Computed values

30 nm of Ga-doped Ge (3.1×10²⁰ cm⁻³) on As-doped Ge (1×10¹⁶ cm⁻³) annealed at 750 °C for 0.3 s
functional: VASP (LDA)
electrically active surface concentration: 29.4 10¹⁹ cm⁻³

heavily phosphorus-doped silicon layer (4×10²⁰ cm⁻³, starting thickness 50 nm) on boron-doped material (1×10¹⁷ cm⁻³) after a 0.0085 s hold at 1250 °C
functional: r²SCAN solubility by mass action in a pair-diffusion simulation
electrically active surface concentration: 30.5 10¹⁹ cm⁻³

30 nm of Ge with 2×10¹⁹ cm⁻³ P on 1×10¹⁷ cm⁻³ Ga, after 20 s at 550 °C
functional: VASP (r²SCAN) with the Fermi model
electrically active surface concentration: 1.58 10¹⁹ cm⁻³